Simulation summary

Formula; Space group; Method; Result
silver aluminate; P2/m, No. 10; r2SCAN; net spin moment 0.00 μB per atom
MnTi2Si3; P63/mmc, No. 194; r2SCAN; "C11 303 GPa; C12 106 GPa; C13 87.4 GPa; C33 342 GPa; C44 124 GPa"
CsFe3V2O10; R3; r2SCAN+U; net spin moment 0.00 μB per atom
YTiSbO6; P-31c; r2SCAN; formation energy per atom -2.84 eV per atom